DFT results

Compound; Symmetry; Theory; Remark; E_FS(NH3 dissociation, adjacent fragments, r²SCAN) [eV]
(121)-oriented Ge4Hf3Ni4 surface; Immm; r²SCAN; on (121), next to Hf and Ni; -2.03